rhombohedral InSe by PBE+D3(BJ) → volume of the conventional unit cell (hexagonal axes, 12 atoms) 351.8 Å³
intermetallic Ho3NiPt2Sn3 in P-62m by GGA-PBE → volume of the conventional unit cell (Z = 1) 189.5 Å³, volume per atom 21.06 Å³
GaSn2N (gallium tin nitride) in P63/mmc by WC → volume of the conventional unit cell (8 atoms) 152.9 Å³
In4Ni4BiSb3 (indium nickel bismuth antimonide) in P-43m by HSE06 → volume of the conventional unit cell 243.3 Å³, number of atoms in the cell 12, volume per atom 20.28 Å³
TiNbC (titanium niobium carbide) in R3m by r²SCAN → volume of the conventional unit cell (hexagonal axes, Z = 3) 123.0 Å³
intermetallic IrAl8 in I4/mmm by SevenNet-l3i5 (machine-learned potential) → volume of the conventional unit cell 282.7 Å³, number of atoms in the cell 18
Zn2FeO3 (zinc iron oxide) in Cmc21 by r2SCAN+U → volume of the conventional unit cell (Z = 4) 288.5 Å³
LuS2 (lutetium sulfide) in P21/c by SevenNet-0 (machine-learned potential) → volume of the conventional unit cell 230.1 Å³, number of atoms in the cell 12, volume per atom 19.17 Å³
Ti2AlN (titanium aluminum nitride) in P63/mmc by r2SCAN+rVV10 → volume of the conventional unit cell 104.2 Å³, number of atoms in the cell 8, volume per atom 13.02 Å³
intermetallic Ir2CuAl in P4mm by PET-MAD-S 1.6 (machine-learned potential) → volume of the conventional unit cell (4 atoms) 53.07 Å³, volume per atom 13.27 Å³
Co4ZnGe3 (cobalt zinc germanide) in R3 by GGA-PBEsol → volume of the conventional unit cell (hexagonal axes, Z = 3) 284.6 Å³, volume per atom 11.86 Å³
Ca2SnO4 (calcium tin oxide) in Pbam by MACE-MPA-0 (machine-learned potential) → volume of the conventional unit cell 189.1 Å³, number of atoms in the cell 14